Crystal	Space group	System	Functional	Remark	Formation energy [eV]
rhombohedral BaZn2Al intermetallic	R-3m	neutral antisite zinc on the aluminum sublattice (Zn_Al), 32-atom cell, chemical potentials of the pure elements	HSE06 hybrid DFT	doubtful: it includes the strain energy of another functional's geometry	0.0
rhombohedral TiW2Mo4Al intermetallic	R-3m	neutral titanium monovacancy (V_Ti), 32-atom cell, chemical potentials of the pure elements	DFT (PBEsol)	-	4.1
trigonal CoAl3 intermetallic	P-3m1	neutral aluminum monovacancy (V_Al) (3-fold site), 36-atom supercell, Al-rich conditions	r2SCAN+rVV10	-	1.5
orthorhombic yttrium platinum germanide YPtGe2	Immm	neutral yttrium monovacancy (V_Y), 4i site at (0, 0, 0.2), Y-rich conditions	r2SCAN meta-GGA	-	3.1
monoclinic GaAl4B3N8	Cm	neutral nitrogen self-interstitial (N_i), 48-atom cell, chemical potentials of the pure elements	PET-OMat-S (machine-learned potential)	doubtful: the cell isn't fully relaxed	1.8
tetragonal Ga7As2Sb5	I-4m2	neutral antimony monovacancy (V_Sb) (site 2 of 3), 28-atom cell, chemical potentials of the pure elements	SG4	doubtful: it includes the strain energy of another functional's geometry	2.7
CuC4N2H4Cl2	-	neutral antisite carbon on the nitrogen sublattice (C_N) in a sheet, 26-atom cell, chemical potentials of the pure elements	r2SCAN meta-GGA	-	0.9
monoclinic Cu2SiS3	-	neutral copper monovacancy (V_Cu), 4a site (0, 0.25, 0.5), Cu-rich conditions	r2SCAN meta-GGA	-	0.4
Ca3Mg7Ag4	C2/m	neutral Mg vacancy (site 3 of 4), 42-atom cell, from the pure elements	r2SCAN-L	doubtful: it includes the strain energy of another functional's geometry	0.9
CeAl31N32	P-43m	neutral N vacancy, N-rich	r2SCAN meta-GGA	-	4.5
tetragonal CaLaY2Ru intermetallic	P4/mmm	neutral lanthanum monovacancy (V_La), 30-atom cell, chemical potentials of the pure elements	AM05	doubtful: it includes the strain energy of another functional's geometry	2.5
orthorhombic TiTaNb6 intermetallic	Amm2	neutral hydrogen interstitial (H_i), 32-atom cell, chemical potentials of the pure elements	r2SCAN+SOC	doubtful: it includes the strain energy of another functional's geometry	-0.5